Computed values

Mo3NaN4 (space group R3m, rhombohedral); anisotropic Eliashberg theory in r2SCAN; superconducting transition temperature from anisotropic Eliashberg theory with the r2SCAN functional 6.3 K
Nb3As2Te2 (space group P-3m1); anisotropic Eliashberg theory in r2SCAN; superconducting transition temperature from anisotropic Eliashberg theory with the r2SCAN functional 5.3 K